First-principles data

Cu2HgSnSe2S2 (space group Fmm2); DFT (r2SCAN); cell volume per atom: 22.9 Å^3/atom
MnZn3Te4 (space group P-42m); hybrid DFT (HSE06); cell volume per atom: 29.9 Å^3/atom
C19H15NOS2 (space group P21); r2SCAN+rVV10; cell volume per atom: 10.2 Å^3/atom
Ca2CdNpO6 (space group R3); r2SCAN+U; cell volume per atom: 14.3 Å^3/atom
K2CdP2O6 (space group C2/m); DFT (r2SCAN); cell volume per atom: 14.3 Å^3/atom
Be4AlSbTe4 (space group R3m); r2SCAN+rVV10; cell volume per atom: 23.9 Å^3/atom
CrV3S6 (space group P-1); DFT (r2SCAN); cell volume per atom: 17.0 Å^3/atom
KNa4CuO2Se (space group P4/mmm), -1.5% uniaxial strain along [001]; DFT (r2SCAN); cell volume per atom: 20.5 Å^3/atom